Compound; Space group; Theory; Result
SrY5In6; #71; r2SCAN; "reflectivity at 450 nm 62 %; reflectivity at 550 nm 61 %; reflectivity at 633 nm 58 %; reflectivity at 650 nm 58 %"
Ba2AuN; #166; r2SCAN+rVV10; "ab-plane hole mass 0.67 m_e; hole effective mass along c 0.55 m_e"
BaMnO2Cl; #63; HSE06; maximum absolute site-projected moment within Mn spheres 3.22 μ_B
Ti5BSb3; P63/mcm; r2SCAN; "interband ε_2 at 0.5 eV 75; interband ε_2 at 0.75 eV 48; interband ε_2 at 1 eV 36; interband ε_2 at 1.25 eV 29; interband ε_2 at 1.5 eV 22; interband ε_2 at 2 eV 21"